First-principles data

Formula & Symmetry & Theory & Unit cell volume (6 atoms) [Å³] \\
\hline
CaCl2-type CaBr2 & Pnnm & GGA-PBE & 204.3 \\